formula  symmetry  system  functional  me* [mₑ]
Ba3SrGe2O8  Amm2  +4.5% shear strain between [100] and [010]  r²SCAN  0.43
tetragonal NaLiSe (sodium lithium selenide)  P4/nmm  -  vdW-DF-cx  0.24
triclinic C3H20Cl2N2O5Pt  P-1  -  r2SCAN+rVV10  4.20
Li2SnGeS4  Cm  -  GGA-PBEsol  0.40
RbNa2As  Fm-3m  -  TASK  0.21
monoclinic ordered YAgSe0.75S0.25Te  Pm  +5.4% shear deformation between [001] and [010]  r²SCAN  0.56
triclinic BiPbAsO5  P-1  -  GGA-PBEsol  0.60
hexagonal KScS2 (potassium scandium sulfide)  P63/mmc  -  r2SCAN+D3(BJ)+SOC  0.71